{"formula": "MgMnRh4Al2", "sg": "P4/mmm", "xc": "r2SCAN", "mean atoms-in-molecules (AIM) basin volume for Mg [Å3]": 4.7, "mean atoms-in-molecules (AIM) basin volume for Mn [Å3]": 9.9, "mean atoms-in-molecules (AIM) basin volume for Rh [Å3]": 20.7, "mean atoms-in-molecules (AIM) basin volume for Al [Å3]": 5.9}
{"formula": "La2C2O", "sg": "C2/c", "xc": "r2SCAN", "mean atoms-in-molecules (AIM) basin volume for La [Å3]": 22.5, "mean atoms-in-molecules (AIM) basin volume for C [Å3]": 15.9, "mean atoms-in-molecules (AIM) basin volume for O [Å3]": 18.6}